We ran DFT (r2SCAN) on SnAuTi [P63mc] and found that its bulk modulus is 88 GPa. When amorphous Y81Al19 oxide is calculated with r2SCAN+rVV10 (remark: a learned potential made the glass; this method failed its lab check; its conductivities tend to be low), the Allen-Feldman thermal conductivity (600 K) is 1.02 W/(m K). We ran HSE03+SOC on the nickel bismuthide(100) surface [Cmcm] (3.7 Å thin film) (remark: doubtful: it includes the strain energy of another functional's geometry) and found that its surface energy is 0.44 J/m². When RhSb3S8 [R-3m] is calculated with r2SCAN+rVV10, the layer strain when freed is -0.2 %, the layer spacing in the crystal is 5.79 Å and the shortest contact between layers is 3.43 Å. When Bi4Sn4Rb3Cs [Cm] is calculated with SCAN+rVV10 (remark: doubtful: it includes the strain energy of another functional's geometry), the energy of mixing from CsSnBi and RbSnBi in the P63mc structure is 1.066 meV/atom. We ran r2SCAN+rVV10 with HSE06 band edges on the point defect Te_Ge in Ga2GeTe [I-42d] (at the chemical potential limit most favorable to the defect) (remark: further charges may be stable) and found that its formation energy with Fermi level at valence band top (charge +2) is 0.19 eV, its formation energy with Fermi level at valence band top (charge +1) is 1.31 eV and its formation energy with Fermi level at valence band top (charge 0) is 2.44 eV. We ran DFT-PBEsol on Au7Mo [P-6m2] and found that its elastic constant C33 is 287.6 GPa, its elastic constant C44 is 41.33 GPa, its Poisson's ratio (Hill average) is 0.401, its longitudinal speed of sound in a polycrystal is 3.615 km/s, its transverse speed of sound in a polycrystal is 1.470 km/s and its elastic Debye temperature is 193.4 K. When Sc3AuN2 [P63/mmc] is calculated with DFT (r2SCAN), the energy of formation is -1.62 eV per atom. We ran r2SCANh on geikielite (MgTiO3) [R-3] (on the r2SCAN structure) and found that its calculated least direct gap is 4.99 eV. Experiment gives it a band gap of 3.7 eV (geikielite). When RbNiRhCl6 [P312] is calculated with r2SCAN+U+rVV10, the electron mass (in the ab plane) is 11 m_e and the electron mass (along c) is 10 m_e. We ran DFT (r2SCAN) on Ta2N3F [Amm2] and found that its energy of formation is -1.66 eV per atom. We ran DFT (r2SCAN) on V4CrMn3 [P4/mmm] (remark: metallic, and in good metals electrons carry most of the heat) and found that its bulk over shear modulus is 1.17, its longitudinal sound speed is 5.61 km/s, its transverse sound speed is 3.54 km/s, its mean sound speed is 3.90 km/s, its Debye temperature is 495 K and its minimum lattice thermal conductivity is 1.3 W/(m K).